First-principles data

| formula | space group | theory | result |
|---|---|---|---|
| SrCuAgGe$_2$ | I$\bar{4}$m2, no. 119 | r2SCAN | shortest Ge–Ge distance 2.50 Å; Ag–Ge nearest-neighbor distance 2.58 Å; Cu–Ge nearest-neighbor distance 2.58 Å; Sr–Ge nearest-neighbor distance 3.33 Å |
| Cu$_2$C$_4$N$_2$H$_3$SCl | P$\bar{1}$, no. 2 | r²SCAN+rVV10 | elastic tensor component C$_{45}$ -2.3 GPa; elastic tensor component C$_{46}$ -0.4 GPa; elastic tensor component C$_{56}$ -1.9 GPa |
| La$_2$Zn$_5$Sn | Cmcm, no. 63 | r2SCAN | CIELAB lightness L* 79; CIELAB a* -1; b* 0.00; colour coordinate C* (CIELAB) 1 |
| Li2Tl2USe4 | C2/m | r²SCAN+rVV10 | N$_V$ (300 K) 2.5e+20 per cm³; separation of the two highest valence bands in the VBM spin channel 0.32 eV; depth of the opposite-spin valence-band top below the VBM 0.84 eV |